Task: estimate the r²SCAN result for Ga2Ni5P [Cmmm].
Answer: unit cell volume 379.5 Å³, number of formula units Z 4 and volume per atom 11.86 Å³

Q: What does LDA give for NTi2Zn [Cmcm]?
A: The unit cell volume (Z = 4) is 192.2 Å³.

Task: estimate the SevenNet-0 (machine-learned potential) result for MoSi8TiZr2 [P2].
Answer: unit cell volume (Z = 1) 182.0 Å³

Q: What does r2SCAN+rVV10 give for As2Ba4GaKTe3 [P2_1/c]?
A: The unit cell volume is 1703 Å³ and the number of atoms in the cell is 44.

Q: What does r²SCAN give for In11Sc9Zr4 [Cmmm]?
A: The unit cell volume (48 atoms) is 1076 Å³.

Task: estimate the PET-OMat-S (machine-learned potential) result for AuC2Cs [P4/mmm].
Answer: unit cell volume 126.6 Å³, number of formula units Z 1 and volume per atom 31.66 Å³

Q: What does PBE give for BaIr2B2 [Fddd]?
A: The unit cell volume (Z = 8) is 650.4 Å³ and the volume per atom is 16.26 Å³.

Q: What does LDA give for NbO10TaV2 [Amm2]?
A: The unit cell volume (28 atoms) is 423.2 Å³.

Q: What does r²SCAN give for SrRhCd2 [Cmcm]?
A: The unit cell volume (16 atoms) is 378.4 Å³.

Task: estimate the r²SCAN result for Ca2La3Mg2 [Cmmm].
Answer: unit cell volume 494.2 Å³ and number of formula units Z 2

Task: estimate the PBE+U result for Co3O4Sr [P1].
Answer: unit cell volume (16 atoms) 196.2 Å³

Task: estimate the PET-OMat-S (machine-learned potential) result for Pt3Ti2 [I4/mmm].
Answer: unit cell volume (10 atoms) 155.5 Å³

Task: estimate the r²SCAN result for rhombohedral BiAlO3 [R3c].
Answer: unit cell volume (hexagonal axes) 332.7 Å³ and number of atoms in the cell 30

Task: estimate the MACE-MPA-0 (machine-learned potential) result for cadmium selenide (CdSe) [C2].
Answer: unit cell volume 319.0 Å³ and number of formula units Z 6

Q: What does r²SCAN give for InGeP [R3m] (remark: doubtful)?
A: The unit cell volume (hexagonal axes) is 208.1 Å³ and the number of formula units Z is 3.

Q: What does HSE06 give for Ag2MgS4Sn [I-4]?
A: The unit cell volume (16 atoms) is 385.8 Å³.

Q: What does LDA give for AgO4Sr2 [I4/mmm]?
A: The unit cell volume (Z = 2) is 195.4 Å³.

Q: What does MACE-MPA-0 (machine-learned potential) give for UCo2Ni2Sn [Imm2]?
A: The unit cell volume (Z = 2) is 173.8 Å³ and the volume per atom is 14.48 Å³.

Q: What does r²SCAN give for Sr2CoGaO5 [Ima2]?
A: The unit cell volume (Z = 4) is 472.7 Å³.

Task: estimate the PBEsol result for Na4Sb2O5 [Cm].
Answer: unit cell volume (Z = 2) 327.6 Å³

Task: estimate the r2SCAN+rVV10 result for AlAsBr7Cs [P3m1].
Answer: unit cell volume (10 atoms) 344.2 Å³

Task: estimate the r²SCAN result for Ag4AlAu4 [I4/mmm].
Answer: unit cell volume 307.4 Å³ and number of formula units Z 2

Q: What does HSE06 give for SrSnGeO5 [C2/c]?
A: The unit cell volume (Z = 4) is 434.2 Å³ and the volume per atom is 13.57 Å³.

Q: What does LDA give for HfS2Se2Sn [P3m1]?
A: The unit cell volume is 137.2 Å³ and the number of formula units Z is 1.